Q: What does r2SCAN and r2SCAN+rVV10 give for Janus SnSeS (space group P3m1)?
A: The electronic contribution to the dielectric constant is 7.90, the lattice contribution to the static dielectric constant is 6.99, the RI is 2.81, the Δn is 0.473, the below-gap reflectance is 0.226 and the optical polarizability is 12.3 Å³ per formula unit.

Task: estimate the HSEsol result for chalcopyrite As₂MgSn (space group I-42d).
Answer: electronic contribution to the dielectric constant 9.27, lowest optical phonon frequency at Γ 65 cm^-1 and highest Γ-point phonon frequency including LO–TO splitting 311 cm^-1

Task: estimate the HSE06 hybrid DFT result for monoclinic GeO₅Sn₃ (space group P2₁).
Answer: electronic contribution to the dielectric constant 5.23, RI 2.29, Δn 0.071, below-gap reflectance 0.153 and optical polarizability 20.7 Å³ per formula unit

Task: estimate the HSE06 hybrid DFT result for tetragonal strontium calcium telluride SrCa₄Te₅ (space group I4/mmm).
Answer: electronic contribution to the dielectric constant 5.68, RI 2.38, Δn 0.000, below-gap reflectance 0.167 and optical polarizability 48.1 Å³ per formula unit

Q: What does HSE06 hybrid DFT give for rhombohedral CsGeBr3 (space group R3m)?
A: The electronic contribution to the dielectric constant is 4.80, the RI is 2.19, the Δn is 0.027, the below-gap reflectance is 0.139 and the optical polarizability is 23.2 Å³ per formula unit.

Task: estimate the r2SCAN and r2SCAN+rVV10 result for TlHoS2 (space group R-3m).
Answer: electronic contribution to the dielectric constant 6.69, lattice contribution to the static dielectric constant 15.2, RI 2.59, Δn 0.123, below-gap reflectance 0.196 and optical polarizability 15.9 Å³ per formula unit

Q: What does HSE06 hybrid DFT give for Li3AlH6 (space group R-3)?
A: The electronic contribution to the dielectric constant is 3.48, the RI is 1.87, the Δn is 0.030, the below-gap reflectance is 0.091 and the optical polarizability is 9.36 Å³ per formula unit.

Task: estimate the HSE06 hybrid DFT result for BaIn2ZrF8 (space group P2/m).
Answer: electronic contribution to the dielectric constant 2.83, RI 1.68, Δn 0.080, below-gap reflectance 0.065 and optical polarizability 20.4 Å³ per formula unit

Q: What does r2SCAN meta-GGA give for monoclinic Ga₂S₃ (space group Cc)?
A: The electronic contribution to the dielectric constant is 5.47, the lattice contribution to the static dielectric constant is 3.87, the RI is 2.34, the Δn is 0.060, the below-gap reflectance is 0.161 and the optical polarizability is 15.7 Å³ per formula unit.
Measurements on Ga2S3 (Cc) find a size of the birefringence of 0.0239 (β, monoclinic, single crystal). Measurements on Ga2S3 (γ, F-43m) find an electronic permittivity of 5.8 (298 K, infrared reflectivity).

Q: What does r2SCAN+rVV10 and PBEsol+U give for tetragonal zinc manganese telluride ZnMnTe₂ (space group P-4m2)?
A: The electronic contribution to the dielectric constant is 7.85, the lattice contribution to the static dielectric constant is 2.34, the RI is 2.80, the Δn is 0.018, the below-gap reflectance is 0.225 and the optical polarizability is 19.5 Å³ per formula unit.

Q: What does HSE06 hybrid DFT give for rhombohedral F₁₂OTl₂Zr₃ (space group R-3m)?
A: The electronic contribution to the dielectric constant is 2.82, the RI is 1.68, the Δn is 0.003, the below-gap reflectance is 0.064 and the optical polarizability is 23.3 Å³ per formula unit.

Task: estimate the HSE06 hybrid DFT result for ilmenite-type KO₃Sb.
Answer: electronic contribution to the dielectric constant 2.93, RI 1.71, Δn 0.158, below-gap reflectance 0.069 and optical polarizability 7.20 Å³ per formula unit

Q: What does r2SCAN meta-GGA give for triclinic CGeO₇Y₂ (space group P-1)?
A: The electronic contribution to the dielectric constant is 3.42, the lattice contribution to the static dielectric constant is 8.15, the RI is 1.85, the Δn is 0.082, the below-gap reflectance is 0.089 and the optical polarizability is 14.0 Å³ per formula unit.

Q: What does HSE06+D3 give for rhombohedral IRhTe (space group R3m)?
A: The electronic contribution to the dielectric constant is 12.00, the lowest optical phonon frequency at Γ is 119 cm^-1 and the highest Γ-point phonon frequency including LO–TO splitting is 235 cm^-1.

Task: estimate the r2SCAN meta-GGA result for Ba3Ga10GeO20 (space group C2/m).
Answer: electronic contribution to the dielectric constant 3.44, lattice contribution to the static dielectric constant 9.22, RI 1.85, Δn 0.029, below-gap reflectance 0.089 and optical polarizability 48.4 Å³ per formula unit

Task: estimate the r2SCAN meta-GGA result for half-Heusler IrSbZr.
Answer: electronic contribution to the dielectric constant 14.7, lattice contribution to the static dielectric constant 6.38, RI 3.83, Δn 0.000, below-gap reflectance 0.343 and optical polarizability 12.4 Å³ per formula unit